| compound | symmetry | functional | result |
|---|---|---|---|
| copper hafnium oxide (Cu₄HfO₄) | #13 | r2SCAN | unit cell volume 227.9 Å³; number of formula units Z 2 |
| intermetallic YPdZn₂Al | #44 | r2SCAN | unit cell volume (Z = 2) 181.8 Å³ |
| In₂Ge₃S₃Te₃ | #160 | r2SCAN+rVV10 | unit cell volume (hexagonal axes, Z = 3) 827.2 Å³ |
| GaAs | P63/mmc | LDA | unit cell volume 73.39 Å³; number of atoms in the cell 4; volume per atom 18.35 Å³ |
| cobalt rhodium fluoride (CoRhF₅) | #15 | PBE+U | unit cell volume (Z = 4) 369.6 Å³; volume per atom 13.20 Å³ |
| GaAl₅P₃Sb₃ | #25 | PET-MAD-S 1.6 (machine-learned potential) | unit cell volume (Z = 1) 294.7 Å³; volume per atom 24.55 Å³ |
| SiGe | #156 | revTPSS | unit cell volume 258.5 Å³; number of formula units Z 6; volume per atom 21.54 Å³ |
| ordered InAs₀.₂Sb₀.₈ | #160 | PBEsol | unit cell volume (hexagonal axes) 1000 Å³; number of atoms in the cell 30; volume per atom 33.33 Å³ |
| HgZn₂SeTe₂ | #44 | Stillinger-Weber (force field) | unit cell volume 337.8 Å³; number of atoms in the cell 12 |
| barium vanadium sulfide (Ba₃VS₅) | #62 | r2SCAN+rVV10 | unit cell volume (Z = 4) 986.4 Å³ |
| lithium silver tantalum sulfide (LiAgTa₂S₆) | #146 | r2SCAN | unit cell volume (hexagonal axes) 595.2 Å³; number of atoms in the cell 30; volume per atom 19.84 Å³ |
| BeZnSeTe | #156 | PET-MAD-S 1.6 (machine-learned potential) | unit cell volume (Z = 1) 90.90 Å³ |